cubic CuNi4Mg [F-43m] was studied in DFT-r2SCAN, where its formation energy equals 0.0 eV per atom.
Within AM05, triclinic ordered Sn0.25Ge0.75S0.25Te0.5Se0.25 [P1] (remark: doubtful: the cell and its end members may not have kept one structure) is found to have an energy of mixing from SnGe3STe3 and SnGe3SSe3 in the Pm structure of -3.170 meV/atom.
hexagonal Bi2SnIn3Ca3 [P-62m] was studied in r²SCAN+rVV10, where its wavelength (dip in reflectance) equals 630 nm and its reflectance (dip in reflectance) equals 46 %.
orthorhombic Rh3BaGeB [Cmcm] was studied in DFT-r2SCAN, where its mean interband ε2 from 800 to 2500 nm equals 26.